Computed values

TlGe$_{2}$VBr$_{8}$ (#147) by r2SCAN+U+rVV10 => energy offset ΔE to the next same-spin valence band 0.01 eV
Na$_{3}$CoPd$_{3}$O$_{8}$ (#12) by r2SCAN+U => energy offset ΔE to the next same-spin valence band 0.15 eV
NaIrIO$_{6}$ (#149) by r²SCAN => energy offset ΔE to the next same-spin valence band 0.21 eV
trirutile Fe$_{2}$TeO$_{6}$ by r2SCAN+U => energy offset ΔE to the next same-spin valence band 0.26 eV
CsHgCdF$_{6}$ (#12) by r²SCAN => energy offset ΔE to the next same-spin valence band 0.00 eV
Rb$_{3}$CmV$_{2}$O$_{8}$ (#164) by r²SCAN => energy offset ΔE to the next same-spin valence band 0.07 eV
La$_{2}$ZnVO$_{6}$ (#14) by r2SCAN+U => energy offset ΔE to the next same-spin valence band 0.00 eV
ThCr2Si2-type TlCo$_{2}$Se$_{2}$ by r²SCAN => energy offset ΔE to the next same-spin valence band 0.14 eV
Ag$_{2}$PdGaF$_{6}$ (#2) by r²SCAN => energy offset ΔE to the next same-spin valence band 0.12 eV
Eu(SCN)$_{2}$ (#15) by r²SCAN => energy offset ΔE to the next same-spin valence band 0.00 eV, separation of the valence-band edges of the two spin channels 2.99 eV
CsK$_{2}$MnCl$_{5}$ (#140) by r2SCAN+U+rVV10 => energy offset ΔE to the next same-spin valence band 0.00 eV
BaMn$_{2}$AsP (#107) by r²SCAN => energy offset ΔE to the next same-spin valence band 0.05 eV
Ca$_{6}$Ni$_{5}$O$_{15}$ (#4) by r2SCAN+U => energy offset ΔE to the next same-spin valence band 0.01 eV
6H-perovskite Ba$_{3}$BiRu$_{2}$O$_{9}$ by r²SCAN => energy offset ΔE to the next same-spin valence band 0.00 eV
RbLiFe2I8 (P-3) by r2SCAN+U+rVV10 => energy offset ΔE to the next same-spin valence band 0.00 eV
CuNiSbS$_{4}$ (#74) by r²SCAN => energy offset ΔE to the next same-spin valence band 0.00 eV
Ba8Y4CuW3O24 (I4/mmm) by r²SCAN => energy offset ΔE to the next same-spin valence band 0.53 eV
Sr$_{2}$MnPdO$_{6}$ (#166) by r2SCAN+U => energy offset ΔE to the next same-spin valence band 0.01 eV
CuFeAu$_{2}$O$_{6}$ (#15) by r2SCAN+U => energy offset ΔE to the next same-spin valence band 0.20 eV
CsNa$_{2}$MnO$_{4}$ (#121) by r2SCAN+U => energy offset ΔE to the next same-spin valence band 0.30 eV
Rb3HgPd2F9 (P-3m1) by r²SCAN => energy offset ΔE to the next same-spin valence band 0.00 eV
Sr$_{4}$MnTaO$_{8}$ (#65) by r2SCAN+U => energy offset ΔE to the next same-spin valence band 1.65 eV
BiFeO$_{4}$ (#88) by r2SCAN+U => energy offset ΔE to the next same-spin valence band 0.16 eV
K$_{2}$TaF$_{6}$ (#136) by r²SCAN => energy offset ΔE to the next same-spin valence band 0.00 eV
Rb$_{8}$Ni$_{3}$O$_{8}$ (#12) by r2SCAN+U => energy offset ΔE to the next same-spin valence band 0.02 eV
K₃MnH₆ (#225) by r²SCAN => energy offset ΔE to the next same-spin valence band 1.35 eV
MnFe3O5 (Cmcm) by r2SCAN+U => energy offset ΔE to the next same-spin valence band 0.00 eV
Ba$_{2}$Cu$_{5}$F$_{14}$ (#15) by r²SCAN => energy offset ΔE to the next same-spin valence band 0.11 eV
BaMn2(PO4)2 (R-3) by r2SCAN+U => energy offset ΔE to the next same-spin valence band 0.15 eV
GaCrO3 (C2/c) by r2SCAN+U => energy offset ΔE to the next same-spin valence band 0.02 eV
K$_{2}$Rh$_{3}$S$_{4}$ (#69) by r²SCAN => energy offset ΔE to the next same-spin valence band 0.00 eV
NiTa2Te2O10 (P-1) by r2SCAN+U => energy offset ΔE to the next same-spin valence band 0.05 eV